First-principles data

Calculations on hexagonal LiPd (10-10)/cubic AlAs (110) with r²SCAN+rVV10 yield a minimum interfacial distance of 2.44 angstrom and a potential step due to the interface dipole of -0.0582 eV.